First-principles data

BaSrFe₄ in C222₁, No. 20 was studied in PBE, where its volume of the unit cell equals 515.0 Å³ and its number of formula units Z equals 4.
Within r2SCAN, RhCu₅ in C2/m, No. 12 is found to have a volume of the unit cell (Z = 2) of 143.0 Å³.
Within PET-MAD-S 1.6 (machine-learned potential), Be3ZnTe3S in R3m is found to have a volume of the unit cell (hexagonal axes) of 522.3 Å³, a number of formula units Z of 3 and a volume per atom of 21.76 Å³.
Within PBE, RuNiSi in F-43m is found to have a volume of the unit cell (Z = 4) of 167.7 Å³.